Computed values

crystal & symmetry & case & theory & mean isomer shift against Ru metal [mm/s] \\
\hline
Ru5AuAl6 & Immm & 99Ru Mössbauer spectroscopy & r2SCAN & -0.46 \\
VRu & P2/m & 99Ru Mössbauer spectroscopy & r2SCAN & 0.09 \\
Ca2Ru7B8 & P42/m & 99Ru Mössbauer spectrum & r2SCAN & -0.23 \\